Simulation summary

According to r²SCAN, Cu4La11Si6 (space group C2/m) has a g(EF) of 0.51 per eV per atom.
At the r²SCAN level, Ti4Fe2O (space group Fd-3m) shows a g(EF) of 0.39 per eV per atom.
At the r²SCAN level, SnAgSrBa (space group F-43m) shows a g(EF) of 0.69 per eV per atom.
At the r²SCAN level, Al6Au12Sr (space group R-3m) shows a g(EF) of 0.27 per eV per atom.
At the r²SCAN level, ZnCu3Y2Ge4 (space group P-4m2) shows a g(EF) of 0.22 per eV per atom.
According to r²SCAN, Pt3Rh2 (space group I4/mmm) has a g(EF) of 1.28 per eV per atom.
At the r²SCAN level, Zn2PdMg3 (space group P4/mmm) shows a g(EF) of 0.26 per eV per atom.
At the r²SCAN level, Zn2Ru2P (space group P4/mbm) shows a g(EF) of 0.32 per eV per atom.
At the r²SCAN level, ScFe6In6 (space group Immm) shows a g(EF) of 0.59 per eV per atom.
At the r²SCAN level, In3AgCa2 (space group Pmm2) shows a g(EF) of 0.36 per eV per atom.
According to r²SCAN, Ta2P5 (space group Pnma) has a g(EF) of 0.43 per eV per atom.
According to r2SCAN+rVV10, Y8As4Se3 (space group C2/m) has a g(EF) of 0.44 per eV per atom.